First-principles data

[r2SCAN meta-GGA] ZnNbTiHf (P4mm): conventional cell volume (4 atoms) = 71.36 Å³
[rVV10] Pt3VS3Se5 (Cm): cell volume = 505.6 Å³, number of atoms in the cell = 24
[rVV10] CTe2 (P42/mnm): volume of the conventional unit cell (Z = 2) = 209.7 Å³
[MACE-MPA-0 (machine-learned potential)] Zn2HgS3 (Cm): cell volume V = 268.5 Å³, number of atoms in the cell = 12
[PET-OMat-S+D3(BJ) (machine-learned potential)] Hg3MgS4 (I-42m): conventional cell volume = 398.6 Å³, number of atoms in the cell = 16, volume per atom = 24.91 Å³
[DFT (PBEsol)] InAl4P4Sb (R3m): unit-cell volume (hexagonal axes) = 690.0 Å³, number of formula units Z = 3, volume per atom = 23.00 Å³
[r2SCAN+rVV10] CeCaRb2S4 (P2/m): unit cell volume (8 atoms) = 223.9 Å³
[r2SCAN meta-GGA] TiNaSe2 (R-3m): cell volume (hexagonal axes) = 254.5 Å³, number of atoms in the cell = 12
[r2SCAN meta-GGA] cubic niobium monocarbide: cell volume = 91.59 Å³, number of atoms in the cell = 8
[r2SCAN meta-GGA] ZnNaK2F6 (I4/m) (remark: doubtful): volume of the conventional unit cell = 281.1 Å³, number of atoms in the cell = 20
[GFN1-xTB (tight binding)] Ni2CoSi6 (Cmcm) (remark: doubtful: it relaxed to a cell whose proportions differ from the given one's by over 8%): volume of the conventional unit cell = 529.4 Å³, number of formula units Z = 4
[r2SCAN meta-GGA] Na6Ca4(O2)(SO4)6 (P1): unit cell volume = 533.4 Å³, number of formula units Z = 1, volume per atom = 12.70 Å³
[r2SCAN meta-GGA] Sn4InMgLi4 (P4/mmm): conventional cell volume = 211.7 Å³, number of formula units Z = 1
[r2SCAN+rVV10] LaRhTeO6 (P312): unit cell volume = 122.1 Å³, number of atoms in the cell = 9
[DFT (PBEsol)] CuScCaSe3 (P2_1/m): unit-cell volume (12 atoms) = 255.0 Å³
[PET-MAD-S 1.6 (machine-learned potential)] niobium arsenide (NbAs) (Fm-3m): cell volume = 146.3 Å³, number of atoms in the cell = 8
[optB86b-vdW] Zr3MoW2Si3 (Amm2): cell volume V = 300.5 Å³, number of formula units Z = 2, volume per atom = 16.70 Å³
[r2SCAN meta-GGA] zinc zirconate (ZnZrO3) (Pc): volume of the conventional unit cell = 928.0 Å³, number of formula units Z = 16
[MACE-MPA-0+D3(BJ) (machine-learned potential)] Zn2CuSr2Sb3 (P6_3/mmc): unit cell volume (16 atoms) = 414.2 Å³
[r2SCAN meta-GGA] Cs3HSe2O8 phase III: unit cell volume = 546.8 Å³, number of atoms in the cell = 28
[DFT-LDA] Pb4SeTe3 (R-3m): conventional cell volume (hexagonal axes) = 750.9 Å³, number of formula units Z = 3
[DFT (PBEsol)] NbW2TiO8 (Pmmm): unit cell volume (Z = 1) = 132.0 Å³
[r2SCAN+rVV10] Al5AgNi4 (P4/mmm): conventional cell volume = 125.2 Å³, number of atoms in the cell = 10
[r2SCANh] Mg16Ti7SiO32 (C2): cell volume = 1175 Å³, number of atoms in the cell = 112